crystal & space group & functional & magnetic moment per formula unit [μB] \\
\hline
triclinic NaMo$_2$O$_2$(PO$_4$)(P$_2$O$_7$) & P-1, triclinic & r2SCAN+U & 0.00 \\